Crystal & Symmetry & Theory & Remark & Result \\
\hline
Fe3AlO6 & Pna21 & r2SCAN & - & maximum local magnetic moment 3.80 μ_B; net magnetization 0.57 T; ferromagnetic stabilization energy relative to the lowest competing magnetic order -266 meV per magnetic atom \\
CoN & F-43m & r2SCAN & - & maximum local magnetic moment 1.12 μ_B; net magnetization 0.00 T; unsigned degree of spin polarisation at E_F 0.0 %; ferromagnetic stabilization energy relative to the lowest competing magnetic order -37.1 meV per magnetic atom \\
Na3CrO7 & Cmm2 & PBE & - & maximum local magnetic moment 0.27 μ_B; net magnetization 0.00 T; ferromagnetic stabilization energy relative to the lowest competing magnetic order 0.0 meV per magnetic atom \\
CsK2CoO4 & I-42m & r2SCAN+U & - & maximum local magnetic moment 2.37 μ_B; net magnetization 0.00 T; ferromagnetic stabilization energy relative to the lowest competing magnetic order -2 meV per magnetic atom \\
CrSeI & P63mc & r2SCAN+rVV10 & the magnetic order is undecided & maximum local magnetic moment 2.98 μ_B; net magnetization 0.45 T; ferromagnetic stabilization energy relative to the lowest competing magnetic order 1 meV per magnetic atom \\
Cr4B6O15 & R3 & r2SCAN+U & - & maximum local magnetic moment 2.38 μ_B; net magnetization 0.00 T; ferromagnetic stabilization energy relative to the lowest competing magnetic order -41 meV per magnetic atom \\
EuIrSi & Pnma & r2SCAN & - & maximum local magnetic moment 6.66 μ_B; net magnetization 0.00 T; unsigned degree of spin polarisation at E_F 0.0 %; ferromagnetic stabilization energy relative to the lowest competing magnetic order -4 meV per magnetic atom \\
PbNbS3 & P2 & r2SCAN & - & maximum local magnetic moment 0.37 μ_B; net magnetization 0.00 T; unsigned degree of spin polarisation at E_F 0.0 %; ferromagnetic stabilization energy relative to the lowest competing magnetic order -12 meV per magnetic atom \\
A-site-ordered perovskite EuCu3Mn4O12 & - & r2SCAN & the magnetic order is undecided & maximum local magnetic moment 6.20 μ_B; net magnetization 0.21 T; unsigned degree of spin polarisation at E_F 15 % \\
TaMnSb & F-43m & r2SCAN & - & maximum local magnetic moment 1.77 μ_B; net magnetization 0.21 T; unsigned degree of spin polarisation at E_F 100 %; ferromagnetic stabilization energy relative to the lowest competing magnetic order 63 meV per magnetic atom \\
FePt5Ga2 & Cmmm & r2SCAN & - & maximum local magnetic moment 3.35 μ_B; net magnetization 0.00 T; unsigned degree of spin polarisation at E_F 0.0 %; ferromagnetic stabilization energy relative to the lowest competing magnetic order -7 meV per magnetic atom \\
Ti3Ni2Si & Fd-3m & r2SCAN & - & maximum local magnetic moment 0.42 μ_B; net magnetization 0.28 T; unsigned degree of spin polarisation at E_F 35 %; ferromagnetic stabilization energy relative to the lowest competing magnetic order 9 meV per magnetic atom \\